Simulation summary

1. Ga3Ni4Sc2Zn in P-4m2: r2SCAN meta-GGA interband contribution to ε_2 at 0.5 eV 85, interband contribution to ε_2 at 0.75 eV 72, interband contribution to ε_2 at 1 eV 44, interband contribution to ε_2 at 1.25 eV 25, interband contribution to ε_2 at 1.5 eV 18, interband contribution to ε_2 at 2 eV 14
2. O6SeY2 in I-42m, biaxially strained by -3% in the (110) plane, cell otherwise fixed: HSE06+BSE ground-state direct-exciton binding energy 1.161 eV, n(589 nm) with excitonic effects 1.978
3. CoFeHfZr in F-43m: r2SCAN meta-GGA Hf magnetic moment -0.31 μB, Zr magnetic moment -0.34 μB, Fe magnetic moment 1.35 μB, Co magnetic moment 1.32 μB
4. NiPt2Rb2Se4 in Fmmm: r2SCAN+rVV10 shifted to the HSE06 gap long-wavelength refractive index 2.61, optical dielectric constant 6.82, RI at 589 nm 2.88, static electronic birefringence 0.076, double refraction for 589 nm light 0.129, optical absorption edge at 1 μm⁻¹ (direct transitions only) 1.73 eV
5. Cs2InLiSb2 in Ibam: r2SCAN+rVV10 V_zz(Sb) -21.4 ×10²¹ V/m², asymmetry parameter of the electric field gradient at Sb 0.05, absolute value of the nuclear quadrupole coupling constant of antimony 281 MHz, highest-frequency Sb NQR line 84.2 MHz
6. Ir6Si4Zr in P-6m2: r2SCAN meta-GGA reflectance (λ = 450 nm) 47 %, reflectance (λ = 550 nm) 50 %, reflectance (λ = 633 nm) 50 %, reflectance (λ = 650 nm) 50 %
7. Be2Sn2AsP3 in C2: r2SCAN+SOC (remark: The undoped crystal's own electrons and holes change the coefficient by 10 μV/K or more up to 10¹⁸ per cm³ at 900 K, and the second set's often at heavier doping and lower temperature too. Those values hang on the gap, and on giving electrons and holes the same relaxation time. r2SCAN usually makes a gap too narrow. HSE06 gives these bands a gap of 1.44 eV) undoped thermopower S at 600 K with relaxation time inversely proportional to the DOS 262 μV/K, undoped thermopower S at 900 K with relaxation time inversely proportional to the DOS 117 μV/K
8. glassy O0.5714In0.1429Ga0.1429Zn0.1429, tantalum dopant on an indium site (Ta_In), site-averaged, E_F at the VBM, referenced to bcc Ta and tetragonal In: r2SCAN meta-GGA (remark: the same calculation in HSE06 failed its lab check; a learned potential made the glass; only 1 of 6 sites gave a value) ΔE_f (charge state +1) -4.51 eV
9. Li8O6Si in P63cm: r2SCAN meta-GGA α_e 2.40, binding energy of the electron polaron 214 meV, electron effective mass including polaronic renormalisation 1.0 m0, average LO phonon energy 86 meV
10. Mg14MnSn in Amm2: r2SCAN meta-GGA mean atoms-in-molecules (AIM) charge on Mn -3.05 e, mean atoms-in-molecules (AIM) charge on Sn -2.63 e
11. LiPt6Ti in P4/mmm: DFT (PBEsol) formation enthalpy -0.7 eV atom⁻¹
12. BaMgO8Si2Sr2 in P-3m1, conduction electrons: HSE06+SOC Seebeck coefficient at 600 K and a carrier concentration of 1e+18 cm⁻³ -470 μV/K, Seebeck coefficient at 600 K and a carrier concentration of 1e+19 cm⁻³ -275 μV/K, Seebeck coefficient at 600 K and a carrier concentration of 1e+20 cm⁻³ -108 μV/K